Calculated properties

TaCo2 (Cmcm) | DFT-r2SCAN | unit-cell volume 150.2 Å³ | number of atoms in the cell 12
AlSbO4 (I41md) | DFT-HSE06 | unit cell volume (Z = 4) 243.8 Å³ | volume per atom 10.16 Å³
Cs2AgAuTe2 (P-6m2) | PET-OMat-S+D3(BJ) (machine-learned potential) | unit cell volume (Z = 1) 218.8 Å³
CsAgZnTe2 (P21/c) | r2SCAN+rVV10 | cell volume V 1230 Å³ | number of atoms in the cell 40
CsCu2P (I41/amd) | DFT-PBEsol | unit cell volume 470.5 Å³ | number of atoms in the cell 16
ZrSiO4 (F-43m) | MACE-MPA-0 (machine-learned potential) | volume of the unit cell (Z = 4) 579.1 Å³ | volume per atom 24.13 Å³
MoPt3Si5 (P3m1) | DFT-HSE06 | volume of the unit cell (9 atoms) 144.7 Å³ | volume per atom 16.08 Å³
CuMgAlAs2 (Pmmm) | DFT-PBE | unit cell volume 113.1 Å³ | number of formula units Z 1 | volume per atom 22.62 Å³
BaGa4Sn (P3m1) | DFT-PBEsol | volume of the unit cell (6 atoms) 140.7 Å³
hexagonal Pr2O3 | DFT-PBE | unit cell volume (Z = 1) 81.30 Å³
body-centered cubic Na | DFT-PBEsol | unit cell volume (2 atoms) 72.69 Å³
KNa2AgO2 (Pnnm) | DFT-r2SCAN | unit cell volume (Z = 2) 215.5 Å³ | volume per atom 17.96 Å³
CoNi3Si8 (Pm-3m) | SevenNet-0 (machine-learned potential) | unit cell volume (Z = 1) 159.0 Å³
YTaN2 (P63/mmc) | DFT-r2SCAN | unit cell volume (Z = 2) 96.43 Å³ | volume per atom 12.05 Å³
Mn8Co (I4/mmm) | MACE-MPA-0 (machine-learned potential) (remark: not the ground state) | volume of the conventional unit cell (Z = 2) 199.6 Å³ | volume per atom 11.09 Å³
SrYCuSe3 (Cmcm) | DFT-PBEsol | conventional cell volume 563.5 Å³ | number of formula units Z 4
cubic AlAs | DFT-r2SCAN | cell volume V (8 atoms) 183.1 Å³
HfWS2Te2 (P-6m2) | r2SCAN+rVV10 | volume of the conventional unit cell (Z = 1) 142.8 Å³
SrLaMgTaO6 (F-43m) | DFT-r2SCAN | cell volume (40 atoms) 503.6 Å³
Y2GaGe2 (C2/m) | DFT-r2SCAN | unit cell volume (Z = 2) 215.0 Å³
rock salt AgCl | MACE-MPA-0 (machine-learned potential) | conventional cell volume (8 atoms) 178.1 Å³
MgGeS2 (R-3m) | r2SCAN-L | unit-cell volume (hexagonal axes, 12 atoms) 227.4 Å³ | volume per atom 18.95 Å³
TiCrMn (Amm2) | DFT-r2SCAN | volume of the unit cell (Z = 8) 328.1 Å³
Ti3GeO8 (Cmmm) | GFN1-xTB (tight binding) | conventional cell volume (Z = 2) 223.0 Å³